First-principles data

rhombohedral Pt12LaB6 [R-3m, no. 166] / r²SCAN / lowest optical phonon at the zone centre (negative if imaginary) -49.11 cm⁻¹
CaCoF6 [R-3m], on the lattice of BaCoF6 / PET-OMat-S (machine-learned potential) / lowest optical phonon at the zone centre (negative if imaginary) -122.8 cm⁻¹
rhombohedral ordered In0.5Ga0.5As0.25P0.75 [R3m, no. 160], at 2 GPa / r²SCAN / lowest optical phonon at the zone centre (negative if imaginary) 43.00 cm⁻¹
L12 Rh3Nb, -2% biaxial strain parallel to (111) / HSE06 / lowest optical phonon at the zone centre (negative if imaginary) 144.5 cm⁻¹